Simulation summary

- K2NaCdCl5 (space group #36): r²SCAN+rVV10 VB1–VB2 splitting 0.00 eV
- LiCa2LaTe4 (space group P2/m): r²SCAN+rVV10 VB1–VB2 splitting 0.00 eV